* ZnCN$_2$ (I$\bar{4}$m2, #119): an optimally tuned hybrid (PBE-based, with a spin-orbit correction) calculated excess of the least direct gap over the band gap, by the optimally tuned hybrid 0.62 eV